DFT results

Calculations on AlPd₂Mg in P4/mmm, no. 123 with r2SCAN yield an unscreened Drude plasma energy of 7.30 eV, a lowest principal unscreened plasma frequency of 6.76 eV, a lowest plasmon frequency of 15.58 eV, a Q_LSP (−ε′/ε″) at 633 nm of 2.1, a total solar absorptance of an opaque surface of 25 % and a luminous transmittance T_lum for a 10 nm thin film of 57 %. With r2SCAN, we obtain for the (010) surface of Cr6Co3NiSi2C2 in Pmm2 a surface energy σ of 2.02 J/m2. With r2SCAN, we obtain for Sc2MnAl in P4/mmm an imaginary dielectric function ε_2 (interband only) at 0.5 eV of 43, an imaginary dielectric function ε_2 (interband only) at 0.75 eV of 31, an imaginary dielectric function ε_2 (interband only) at 1 eV of 31, an imaginary dielectric function ε_2 (interband only) at 1.25 eV of 21, an imaginary dielectric function ε_2 (interband only) at 1.5 eV of 16 and an imaginary dielectric function ε_2 (interband only) at 2 eV of 15. With r2SCAN, we obtain for GaZn₃Pd₄Ba₂ in P4̄m2, no. 115 a ρ × λ (worst axis) of 36.7 ×10⁻¹⁶ Ω m². With r2SCAN, we obtain for Hg₂Na₃ in P4₂/mnm, no. 136 a ħω_p of 3.37 eV, a root mean square (RMS) electron velocity on the Fermi surface of 5.67 ×10⁵ m/s, a figure of merit ρ_0λ of 26.9 ×10⁻¹⁶ Ω m², a minimum plasma frequency of 2.86 eV, an ω_p,max of 4.21 eV and a resistivity scaling figure of merit ρλ for the best axis of 18.2 ×10⁻¹⁶ Ω m². Calculations on NiHf₃Si₃ in C2/m, no. 12 with r2SCAN yield a lattice parameter a of 9.725 Å, a lattice parameter b of 3.804 Å and a unit-cell edge length c of 12.79 Å. Calculations on CePb₂S₄ in Pbam, no. 55 with r²SCAN+rVV10 yield a lead 6s occupation number per atom of 1.9, a VBM-referenced center of mass of the occupied Pb 6s partial DOS of -6.81 eV, a lead 6p occupation number per atom of 1.5, a cerium 5d occupation number per atom of 2.1, a cerium 4f occupation number per atom of 1.0 and a VBM-referenced center of mass of the occupied Ce 4f partial DOS of -1.14 eV. With r2SCAN, we obtain for PdBaO₃ in C2/m, no. 12 a ΔE_f of -1.65 eV atom⁻¹. With DD-RSH-CAM, we obtain for beryllium at the aluminum position in AlICl₆ in P2₁, no. 4 (remark: further charges may be stable) an acceptor ionization energy (0/−1) of 2.15 eV and a (0/−1) level's depth below the conduction band minimum of 2.87 eV. Calculations on TlAc₂CaN in P4/mmm, no. 123 with r²SCAN+rVV10 yield a Re ε_r at 633 nm wavelength of 4.6 and a dielectric loss factor ε″ at 633 nm wavelength of 16. Calculations on C₈H₈Br₂ in P2₁/c, no. 14 with r²SCAN+rVV10 yield a carbon 2p occupation number per atom of 3.1, a hydrogen 1s occupation number per atom of 0.7, a VBM-referenced center of mass of the occupied H 1s partial DOS of -5.35 eV, a bromine 4p occupation number per atom of 5.2 and a VBM-referenced center of mass of the occupied Br 4p partial DOS of -1.65 eV. Calculations on AuCuSr₂Sb₂ in P6̄m2, no. 187 with r²SCAN+rVV10 yield a total solar absorptance of an opaque surface of 57 %, a luminous transmittance T_lum for a 10 nm thin film of 17 %, a spectral width of the indefinite-permittivity range of 0.00 eV and a mean ε2 over 800–2500 nm (interband only, no Drude term) of 4.2. Calculations on AlAu₂Cu₂MgSc₂ in P4̄m2, no. 115 with r2SCAN yield a principal component of the electric field gradient at the magnesium site of -0.32 ×10²¹ V/m², a quadrupole asymmetry parameter for magnesium of 0.00, a Mg quadrupolar coupling constant C_Q (absolute value) of 1.54 MHz, a highest NQR transition frequency for Mg of 0.462 MHz, a principal component of the electric field gradient at the copper site of 1.10 ×10²¹ V/m² and a quadrupole asymmetry parameter for copper of 0.80. Calculations on CmSi₂ in I4₁/amd, no. 141 with PBEsol yield a lowest optical phonon frequency at Γ (imaginary shown as negative) of 81.87 1/cm. With r2SCAN, we obtain for Al₂Pd₃La₂ in Cmcm, no. 63 a reflectance at a wavelength of 450 nm of 47 %, a reflectance at a wavelength of 550 nm of 48 %, a reflectance at a wavelength of 633 nm of 51 % and a reflectance at a wavelength of 650 nm of 53 %. Calculations on WGd₃B₇ in Cmcm, no. 63 with r2SCAN yield a maximum spin moment within an atomic sphere of 7.05 μ_B and an energy of the most stable non-altermagnetic spin configuration with respect to the most stable altermagnetic one of -26 meV per magnetic atom. With r²SCAN+rVV10, we obtain for a film of P6₃/mmc NbSe₂ (0001) on P3̄m1 CaZn₂As₂ (0001) (remark: this method failed a lab check: work of separation) a work of separation W_sep of 0.558 J/m2. With r²SCAN+U, we obtain for Cs2UCl6 in P-3m1 a mean on-site force constant Φ_ii of Cs of 17 N/m, a mean on-site force constant Φ_ii of U of 255 N/m and a mean on-site force constant Φ_ii of Cl of 54 N/m. Calculations on Sn₄Pd₂Rh in R3̄m, no. 166 with r2SCAN yield a G of 37 GPa and an E of 100 GPa. With r2SCAN, we obtain for Ti2Ni2AlSb in I-42d (at 600 K) a lattice thermal conductivity along the a axis within a single 100 nm grain of 4.3 W/m-K, a lattice contribution to the thermal conductivity along b within one grain of size 100 nm of 4.3 W/m-K and a lattice contribution to the thermal conductivity along c within one grain of size 100 nm of 3.9 W/m-K. Calculations on the 237Np Mössbauer spectrum of K2BaNpTe4 in P2/m with r²SCAN+rVV10 yield a Np Mössbauer isomer shift with respect to NpAl₂ of 6 mm/s. Calculations on VFe4AlSi2 in R-3m (-0.75% biaxial strain in the (10-10) plane) with HSE06 (remark: without LO-TO splitting) yield a highest Γ-point phonon frequency of 416 1/cm. With r²SCAN with HSE06 band edges, we obtain for interstitial O in V2Te2O9 in P21/c (in the growth that favours it most) (remark: further charges may be stable) a defect formation energy E^f for a mid-gap Fermi level of 2.27 eV. Calculations on carbon at the silicon position in MgSi₂B₁₂ in Pnma, no. 62 (4c site (0.08, 0.25, 0.87), most favorable growth conditions for this defect) with r²SCAN with HSE06 band edges yield a defect formation energy E^f for a mid-gap Fermi level of 1.76 eV. With r2SCAN, we obtain for Cu5ZnGa2 in P4/mmm a Bader volume averaged over Cu sites of 12.2 Å³, a Bader volume averaged over Zn sites of 11.9 Å³ and a Bader volume averaged over Ga sites of 13.3 Å³. Calculations on NiSi(BO3)2 in R-3 (at 600 K) with r²SCAN+U yield a 3rd-order/2nd-order force ratio in percent for thermal displacements with classical statistics of 15, a % of heat-carrying phonon scattering from 4ph processes of 7 and a percent of lattice heat conduction due to interband phonon tunneling of 6. With r2SCAN, we obtain for sodium bismuth sulfide in R3̄m, no. 166 a static dielectric constant of 49.9. Calculations on C₉H₁₆O in P3₁, no. 144 with r²SCAN+rVV10 yield an incompressibility of 11 GPa. Calculations on Hf6RhBi2 in P-62m with r2SCAN yield a G of 63.3 GPa, an E of 162 GPa, a Poisson ratio of 0.28, a mass density of 13.5 g cm⁻³, a B of 124 GPa and a universal anisotropy of 0.20. Calculations on Hf₂CN₄ in P3̄m1, no. 164 with vdW-DF yield a calculated band-gap energy of 2.45 eV. With HSE06, we obtain for thulium manganite in P6₃cm, no. 185 (remark: 4f levels left out) a calculated band-gap energy of 2.66 eV. With r²SCAN + SOC, we obtain for electrons in Ag3MoO3F3 in R3 a peak relaxation-time-normalized power factor at 300 K of 12 ×10¹⁰ W/(m K² s), a peak relaxation-time-normalized power factor at 600 K of 22 ×10¹⁰ W/(m K² s) and a peak relaxation-time-normalized power factor at 900 K of 29 ×10¹⁰ W/(m K² s).